compound & space group & case & method & remark & result \\
\hline
trigonal FeGaIrO$_{6}$ & P$\bar{3}$1c & - & r²SCAN+U & - & average Bader charge of Fe 1.99 e; average Bader charge of Ga 2.02 e; average Bader charge of Ir 2.26 e; average Bader charge of O -1.05 e \\
monoclinic TlBi(CO$_{3}$)$_{2}$ & C2/c & - & r²SCAN shifted to the HSE06 gap+SOC & - & direct-transition absorption onset at α = 1 × 10⁴ cm⁻¹ 4.23 eV; computed absorption onset relative to the band gap 0.00 eV; direct-transition absorption onset at α = 10 × 10⁴ cm⁻¹ 4.58 eV; α$_{dir}$(589 nm) 0.00 per μm; limiting efficiency of a 0.5-micrometre-thick solar cell based on the direct absorption spectrum 0.0 % \\
Ca3Mn2O7 & I4/mmm & - & HSE06 & not the ground state & maximum site-projected spin moment 2.635 μB \\
2H-YCuO$_{2}$ & - & ε$_{biax}$ = +2.4% in the (10$\bar{1}$0) plane, all other strains zero & PET-OMAD-S+D3(BJ) (machine-learned potential) & - & ΔE vs. the undeformed cell 17.16 meV/atom; half-trace of the in-plane stress tensor (compression negative) 7.309 GPa \\